{"compound": "cubic Co3Ga", "space_group": "Pm-3m, no. 221", "method": "rVV10+SOC", "net magnetic moment [μB per formula unit]": 3.90}
{"compound": "rhombohedral RuCo4NiGa2", "space_group": "R-3m, no. 166", "method": "DFT-PBEsol", "remark": "another spin order may be lower", "net magnetic moment [μB per formula unit]": 6.85}
{"compound": "orthorhombic Ca11Cd4In9", "space_group": "Cmmm, no. 65", "method": "DFT (r2SCAN)", "net magnetic moment [μB per formula unit]": 0.00}
{"compound": "Zr5C4", "space_group": "P-1", "method": "DFT (r2SCAN)", "net magnetic moment [μB per formula unit]": 0.00}